| formula | symmetry | case | method | remark | result | experimental value |
|---|---|---|---|---|---|---|
| KNaO5SmTa | P4/nmm, #129 | Ni_{Ta} center | r2SCAN with HSE06 band edges | further charges may be stable | number of unpaired spins in charge state 0 3; number of unpaired spins in charge state -2 1; number of unpaired spins in charge state -3 2 | - |
| Ag2BeS4Sn | I-42m, #121 | - | r2SCAN+rVV10 | - | V/N 20.8 Å3/atom | - |
| Mo3Nb2Ti | Cmm2, #35 | (100) biaxial strain, ε = +3.6% | DFT-r2SCAN | - | lowest zone-center optical phonon frequency (negative if imaginary) 59.17 cm^-1 | - |
| Ag2O7W2 | P-1, #2 | - | DFT-r2SCAN | - | electron DOS mass m_de 3.1 m0; CB effective density of states at 300 K 1.4e+20 cm^-3; energy of the next conduction band above the lowest one 0.68 eV; hole effective mass m_p* 2.7 m0; m*_DOS,h 4.5 m0; N_V (300 K) 2.4e+20 cm^-3 | - |
| NdPdSn | P-62m, #189 | - | DFT-r2SCAN | - | incompressibility 95 GPa | - |
| MgTe8Zr4 | C2/m, #12 | - | r2SCAN+rVV10 | - | Bader volume averaged over Mg sites 6.3 Å³; Bader volume averaged over Zr sites 15.4 Å³; Bader volume averaged over Te sites 39.3 Å³ | - |
| Ag3Cl6Li | Cmmm, #65 | - | DFT-r2SCAN | - | number of 4d electrons per silver atom in filled states 9.6; DOS-weighted average of E − E_F over occupied Ag 4d states -3.10 eV; number of 3p electrons per chlorine atom in filled states 5.5; DOS-weighted average of E − E_F over occupied Cl 3p states -2.70 eV | - |
| Co2TaV | P4/mmm, #123 | - | DFT-r2SCAN | - | resistivity × MFP, worst axis 16.6 ×10⁻¹⁶ Ω m²; spin polarization P of the electric current 12 % | - |
| F8KNa2Rh | P2/m, #10 | - | DFT-r2SCAN | - | E_f -2.29 eV per atom | - |
| Hf6InZn | P4/mmm, #123 | - | DFT-r2SCAN | - | single-crystal elastic constant C11 173 GPa; single-crystal elastic constant C12 77.9 GPa; single-crystal elastic constant C13 79.0 GPa; single-crystal elastic constant C33 170 GPa; single-crystal elastic constant C44 71.6 GPa; single-crystal elastic constant C66 76.2 GPa | - |
| F6ZnZr | R-3, #148 | -1.6% [0001] uniaxial strain | HSE06+BSE | - | binding energy of the first direct exciton 2.593 eV; lowest dipole-allowed exciton energy 6.567 eV; n(589 nm) with excitonic effects 1.532 | - |
| Rh2O3(II)-type Fe2O3 | Pbcn, #60 | - | DFT-PBEsol | doubtful | E_f -1.26 eV per atom | Fe2O3 (R-3c): formation enthalpy -824.2 kJ/mol |